Calculated properties

compound & space group & system & functional & remark & E(+/−) - E$_{VBM}$ [eV] & E$_{CBM}$ - E(+/−) [eV] \\
\hline
Ca$_{5}$Si$_{2}$N$_{6}$ & #12 & O$_\text{N}$, Wyckoff 8j, x = 0.24, y = 0.15, z = 0.86 & HSE06 & further charges may be stable & 3.60 & 0.12 \\